First-principles data

| compound | symmetry | case | theory | remark | result |
|---|---|---|---|---|---|
| TiAl3(001)/TiSi(110) interface | - | - | r2SCAN+rVV10 | - | ideal work of separation 2.86 J m⁻²; shortest interatomic distance across the interface 2.40 Å; CPD 0.35 eV |
| ZnBe3Te4 | P-43m | - | r2SCAN shifted to the HSE06 gap | - | α_dir(589 nm) 0.00 per μm; photovoltaic efficiency limit of a 0.5 μm film from direct optical transitions 4.1 % |
| Fe4P3 | C2/m | - | r2SCAN meta-GGA | - | Fe 3d orbital occupancy per atom 6.9; Fe 3d-band center vs. EF (occupied states) -2.80 eV; P 3p orbital occupancy per atom 3.7; P 3p-band center vs. EF (occupied states) -5.35 eV |
| NiGeF6 | R-3 | - | MACE-MPA-0 (machine-learned potential) | - | lowest zone-center optical phonon frequency (negative if imaginary) 135.6 1/cm |
| BaSrNi | C2/m | - | r2SCAN+rVV10 | - | average net Bader charge per Ba atom 0.67 e; average net Bader charge per Sr atom 0.61 e; average net Bader charge per Ni atom -1.25 e |
| KLaTi2O6 | Fm-3m | - | DFT (PBEsol) | - | theoretical density 5.229 g/cm^3; mean NN distance 2.104 Å; lattice parameter a 7.773 Å; shortest distance between titanium and a neighbouring atom 1.943 Å |
| tetragonal Cu2CdGeSe4 | - | - | r2SCAN + spin-orbit coupling | The undoped crystal's own electrons and holes change the coefficient by 10 μV/K or more up to 10¹⁹ per cm³ at 300 K, up to 10¹⁹ at 600 K and up to 10²⁰ at 900 K, and the second set's often at heavier doping and lower temperature too. Those values, of which some even have their sign reversed, hang on the gap, and on giving electrons and holes the same relaxation time. r2SCAN usually makes a gap too narrow. HSE06 gives these bands a gap of 0.82 eV | intrinsic carrier concentration at 300 K 2.4e+17 per cm³; intrinsic carrier concentration at 600 K 2.5e+18 per cm³; intrinsic carrier concentration at 900 K 9e+18 per cm³ |
| Na2TmSbS4 | P2/m | - | r2SCAN shifted to the HSE06 gap | - | n∞ 2.64; optical permittivity ε_opt 6.96; refractive index at a wavelength of 589 nm 2.93; zero-frequency electronic birefringence Δn(0) 0.268; optical birefringence at 589 nm 0.415; lowest photon energy with direct absorption coefficient α_dir ≥ 1 μm⁻¹ 2.37 eV |
| BaSr5SO3Te2 | Cm | - | DD-r2SCANH+SOC | - | calculated band gap 2.52 eV |
| TeSeO4 | P2_1 | - | r2SCAN+rVV10 | - | bulk modulus B0 38 GPa |
| SrBiCuS3 | P21/m | - | r2SCAN meta-GGA | - | maximum phonon wavenumber 289 1/cm; highest LO phonon frequency at Γ 286 1/cm; mean phonon frequency 148 1/cm; Debye temperature from the mean lattice vibrational frequency 285 K; maximum phonon gap width Δω_max 0 1/cm; ZPE 27.6 meV per atom |
| Ba2GeS5 | Cm | - | r2SCAN meta-GGA | - | refractive index with the optical electric field at polar angle 68° from the z-axis and azimuthal angle 0° from the x-axis 2.193; refractive index with the optical electric field at polar angle 22° from the z-axis and azimuthal angle 180° from the x-axis 2.238; nb 2.254 |
| LaNiAgGa2 | P4/nmm | - | r2SCAN meta-GGA | - | average net Bader charge per La atom 1.52 e; average net Bader charge per Ni atom -0.74 e; average net Bader charge per Ag atom -0.46 e; average net Bader charge per Ga atom -0.16 e |
| HfO2 | P42/nmc | +2.4% biaxial strain in the (100) plane, other dimensions held | revTPSS | - | energy relative to the unstrained structure 14.88 meV per atom; avg. in-plane stress (+ = tension) 8.824 GPa |
| MnPd5 | P-62m | - | r2SCAN meta-GGA | - | μ_0M_s 0.73 T; Fermi-level spin polarization -50 % |
| WMoTeSe3 (010) surface | Pmn2_1 | - | r2SCAN meta-GGA | - | E_surf 0.04 J m⁻² |